Computed values

According to r2SCAN+rVV10, a film of Rb3AuO(110) (Pm-3m) on AlN(11-20) (P63mc) has an ideal work of separation of 0.293 J/m^2, a shortest film–substrate distance of 3.24 Å and an interface dipole Δ of -0.989 eV.

According to r2SCAN+rVV10, I41/a CaWO4(101) on C2/m In2Ge2O7(010) has an ideal work of separation of 1.01 J/m^2, a shortest film–substrate distance of 2.04 Å and an interface dipole Δ of -0.0372 eV.

At the r2SCAN+rVV10 level, a film of RbBr(100) (Fm-3m) on Ba2NF(10-14) (R-3m) shows an ideal work of separation of 0.25 J/m^2, a shortest film–substrate distance of 3.14 Å and an interface dipole Δ of -0.04 eV.

At the r2SCAN+rVV10 level, a film of ZrTe(11-20) (P-6m2) on Bi4O7(010) (P-1) (remark: this method failed a lab check: work of separation) shows an ideal work of separation of 2.47 J/m^2.

At the r2SCAN+rVV10 level, a film of Ag2O3(010) (Fdd2) on MgAs4(101) (P41212) shows an ideal work of separation of 4.70 J/m^2, a shortest film–substrate distance of 1.67 Å and an interface dipole Δ of 1.50 eV.

At the r2SCAN+rVV10 level, a film of YSb(100) (Fm-3m) on LaMg3(110) (Fm-3m) shows an ideal work of separation of 1.30 J/m^2, a shortest film–substrate distance of 2.87 Å and a work function of YSb minus that of LaMg3 of 0.418 eV.

At the r2SCAN+rVV10 level, a film of RbGeI3(100) (Pm-3m) on Sb2S3(100) (Pnma) shows an ideal work of separation of 0.24 J/m^2, a shortest film–substrate distance of 2.56 Å and an interface dipole Δ of 0.66 eV.

At the r2SCAN+rVV10 level, a film of Nb5B6(010) (Cmmm) on Bi2Te3(0001) (R-3m) (remark: this method failed a lab check: work of separation) shows an ideal work of separation of 2.42 J/m^2.

At the r2SCAN+rVV10 level, the Ta-terminated ε-Fe2N-structured Ta2N(10−11)–Ca(111) interface shows an ideal work of separation of 2.51 J/m^2, an interfacial work of adhesion (bounded above by 2γ of the metal) of 1.12 J/m^2, a contact angle θ of 0 degrees and a separation between the metal and substrate slabs of 1.88 Å.

According to r2SCAN+rVV10, a film of YI3(0001) (R-3) on TmOI(001) (P4/nmm) has an ideal work of separation of 0.195 J/m^2, a shortest film–substrate distance of 4.12 Å and an interface dipole Δ of -0.0162 eV.

According to r2SCAN+rVV10, the rock salt-structured HfN(110)–Cu(111) interface has an ideal work of separation of 3.10 J/m^2, an interfacial work of adhesion (bounded above by 2γ of the metal) of 3.10 J/m^2, a contact angle θ of 47.7 degrees and a separation between the metal and substrate slabs of 2.18 Å.

At the r2SCAN+rVV10 level, a film of PdTe2(0001) (P-3m1) on CaCN2(01-12) (R-3m) (remark: this method failed a lab check: work of separation) shows an ideal work of separation of 0.380 J/m^2.

At the r2SCAN+rVV10 level, a film of SrCaGe(001) (Pnma) on MoTe2(0001) (P63/mmc) shows an ideal work of separation of 0.628 J/m^2, a shortest film–substrate distance of 3.25 Å and an interface dipole Δ of -1.71 eV.

According to r2SCAN+rVV10, the Ti-terminated 211 MAX-structured Ti2AlC(0001)–Ru(0001) interface (remark: this method failed its lab check) has an ideal work of separation of 5.66 J/m^2, an interfacial work of adhesion (bounded above by 2γ of the metal) of 5.66 J/m^2 and a contact angle θ of 42 degrees.

According to r2SCAN+rVV10, a film of Ag(111) (Fm-3m) on ScAl3(111) (Pm-3m) has an ideal work of separation of 2.44 J/m^2, a shortest film–substrate distance of 2.74 Å and a work function of Ag minus that of ScAl3 of 0.108 eV.

According to r2SCAN+rVV10, R-3m RbDyS2(0001) on R-3c Al2O3(0001) has an ideal work of separation of 0.483 J/m^2, a shortest film–substrate distance of 2.48 Å and an interface dipole Δ of -2.74 eV.

At the r2SCAN+rVV10 level, a film of Mo3Ge(100) (Pm-3n) on TaN(100) (Fm-3m) shows an ideal work of separation of 3.25 J/m^2, a shortest film–substrate distance of 2.18 Å and a work function of Mo3Ge minus that of TaN of 0.862 eV.

According to r2SCAN+rVV10, a film of LiZn(111) (Fd-3m) on WO3(001) (P4/nmm) (remark: this method failed a lab check: work of separation) has an ideal work of separation of 1.74 J/m^2.

According to r2SCAN+rVV10, a film of Nb3B4(101) (Immm) on NbAu2(10-11) (P6/mmm) has an ideal work of separation of 4.04 J/m^2, a shortest film–substrate distance of 2.18 Å and a work function of Nb3B4 minus that of NbAu2 of -0.30 eV.

At the r2SCAN+rVV10 level, a film of Ru(0001) (P63/mmc) on BaHBr(001) (P4/nmm) (remark: this method failed a lab check: work of separation) shows an ideal work of separation of 0.703 J/m^2.

According to r2SCAN+rVV10, a film of PbTi3O7(100) (P21/m) on CuInS2(110) (I-42d) has an ideal work of separation of 0.794 J/m^2, a shortest film–substrate distance of 2.04 Å and an interface dipole Δ of -0.993 eV.

At the r2SCAN+rVV10 level, a film of RuO2(110) (P42/mnm) on RuAs2(101) (Pnnm) (remark: this method failed a lab check: work of separation) shows an ideal work of separation of 1.98 J/m^2.

According to r2SCAN+rVV10, Cmcm Fe3Al2Si4(010) on Fm-3m Pd(111) has an ideal work of separation of 4.44 J/m^2 and a shortest film–substrate distance of 2.23 Å.

At the r2SCAN+rVV10 level, a film of YSi2(001) (I41/amd) on ZrSi2(010) (Cmcm) shows an ideal work of separation of 2.88 J/m^2 and a shortest film–substrate distance of 2.30 Å.

At the r2SCAN+rVV10 level, a film of ZnSe2(100) (Pa-3) on Cu2MgSiS4(110) (Pmn21) shows an ideal work of separation of 0.370 J/m^2, a shortest film–substrate distance of 2.62 Å and an interface dipole Δ of -0.496 eV.

According to r2SCAN+rVV10, a film of LuN(100) (Fm-3m) on BiVO4(010) (C2/c) has an ideal work of separation of 1.01 J/m^2, a shortest film–substrate distance of 2.27 Å and an interface dipole Δ of -1.49 eV.

According to r2SCAN+rVV10, a film of AlSb(110) (F-43m) on InAs(110) (F-43m) has an ideal work of separation of 1.52 J/m^2, a shortest film–substrate distance of 2.45 Å and an interface dipole Δ of 0.0537 eV.

According to r2SCAN+rVV10, a film of SiTe2(0001) (P-3m1) on Li2Te(111) (Fm-3m) (remark: this method failed a lab check: work of separation) has an ideal work of separation of 0.271 J/m^2.

According to r2SCAN+rVV10, the zircon-structured ZrSiO4(101)–Re(0001) interface (remark: this method failed a lab check: a work of adhesion's change between two substrates) has an ideal work of separation of 1.25 J/m^2, an interfacial work of adhesion (bounded above by 2γ of the metal) of 1.25 J/m^2 and a contact angle θ of 128 degrees.

According to r2SCAN+rVV10, a film of V2O5(001) (P21/m) on As2Te3(001) (C2/m) has an ideal work of separation of 0.370 J/m^2, a shortest film–substrate distance of 2.54 Å and an interface dipole Δ of 2.45 eV.

According to r2SCAN+rVV10, a film of Al(100) (Fm-3m) on InBr(111) (Cmcm), coincidence cell 4 (remark: this method failed a lab check: work of separation) has an ideal work of separation of 0.496 J/m^2.

At the r2SCAN+rVV10 level, P-6m2 NbN(10-10) on R-3m PtCoO2(01-12) shows an ideal work of separation of 2.71 J/m^2, a shortest film–substrate distance of 1.96 Å and a work function of NbN minus that of PtCoO2 of 0.33 eV.